DFT results

## NbMoN2 in Imm2
PET-MAD-S 1.6 (machine-learned potential) results
atomic volume: 10.4 Å³ per atom

## PdAuSiSb in P3m1, #156
r²SCAN results
lowest optical-branch frequency at the BZ center (negative for an imaginary mode): 43.70 cm⁻¹

## AgAlCl₅ in I4̄, #82
r2SCAN+rVV10 results
density: 3.16 g/cc
energy relative to competing phases: 43 meV/atom
E_coh per atom: 3.19 eV per atom
Fermi-level density of states: 0.15 per eV per atom

## ScTaP₂ in P6₃/mmc, #194
r²SCAN results
net magnetic moment μ: 0.00 μB/atom

## LiMg₂TcN₄ in Pna2₁, #33
r2SCAN with independent particles and HSE06's gap, at 589 nm results
optical birefringence at λ = 589 nm (provided ħω is below the direct bandgap): 0.041
real part of the refractive index at 589 nm (provided the direct gap exceeds the photon energy): 2.57

## Ag₂In in R3̄m, #166
GGA-PBE results
remark: doubtful: it includes the strain energy of another functional's geometry
enthalpy of formation: 0.05 eV per atom

## DyRh4B4 in P42/nmc
r²SCAN results
remark: 4f levels left out
computed bandgap: 0.00 eV

## IrNi in P3̄m1, #164
PET-OMat-S (machine-learned potential) results
lowest optical-branch frequency at the BZ center (negative for an imaginary mode): 99.18 cm⁻¹

## LiGeBO4 in I-4
r2SCAN+rVV10 results
density: 3.71 g/cc
energy relative to competing phases: 5 meV/atom
E_coh per atom: 5.64 eV per atom

## BiSbSeTe₂ in C2/m, #12, two-dimensional crystal, 1-layer
PBE+D3(BJ) results
cleavage energy Ecl: 0.45 J/m²

## double perovskite Sr₂CrSbO₆ in C2/m, #12
r2SCAN+U results
density: 6.03 g/cc

## SiSe₂(1 1 0) surface in I4̄2d, #122, t_film = 8.0 Å
GGA-PBE results
surface ionisation energy: 6.16 eV